Simulation summary

Formula; Space group; Method; Electronic heat capacity coefficient γel (r2SCAN functional) [mJ/(mol K²)]
Ni2Sc3; I4/mmm, No. 139; r2SCAN with the coupling to phonons; 12.33
Co5La12Ru; C2/m, No. 12; r2SCAN with the coupling to phonons; 103.03
HfZr7; P-6m2, No. 187; r2SCAN with the coupling to phonons; 19.41
B2DyRu; Pnma, No. 62; r2SCAN with the coupling to phonons; 13.79